Computed values

Task: estimate the DFT-r2SCAN result for Hf2TiIn (space group I4/mmm).
Answer: closest Hf–Hf contact distance 3.01 Å and closest Ti–In contact distance 3.01 Å

Task: estimate the r2SCANh result for Ga16 N15 P1 (space group Im3̄m).
Answer: volume per atom 9.7 Å3/atom

Task: estimate the DFT-PBEsol result for Ge1 S2 Sc6 Te3 (space group C2).
Answer: longitudinal sound velocity vl (polycrystalline) 5.203 km/s, transverse wave speed cT in a polycrystalline solid 2.958 km/s and Debye temperature (elastic) 353.6 K

Task: estimate the r2SCAN+rVV10 result for Bi1 F1 Sn2 (space group R3̄m).
Answer: formation energy from the elements -0.63 eV per atom

Q: What does r2SCAN+rVV10 give for Ag1 Ca1 Sc1 Te3 (space group C2/m)?
A: The volume per atom is 28.2 Å3/atom.

Q: What does r2SCAN+U give for the (010) surface plane of Co1 Mn1 O8 P2 (space group P2₁/m) (terminated by 2 O, with CoMnP₂O₄ beneath)?
A: The direction-averaged surface stress (tensile positive) is -0.2 N/m.

Task: estimate the r2SCAN with HSE06 band edges result for Sᵢ in chalcopyrite copper aluminum disulfide (defect formation energy minimized over growth conditions) (remark: further charges may be stable).
Answer: energy of formation for net charge 0 with the electron chemical potential at the VBM 2.58 eV, energy of formation for net charge -1 with the electron chemical potential at the VBM 4.54 eV and energy of formation for net charge -2 with the electron chemical potential at the VBM 6.95 eV

Task: estimate the r2SCAN+rVV10 result for beryllium hypophosphite (space group P4₁2₁2).
Answer: powder d_eff 0.00 pm/V and largest second-harmonic generation d coefficient for all-parallel polarisations 0.00 pm/V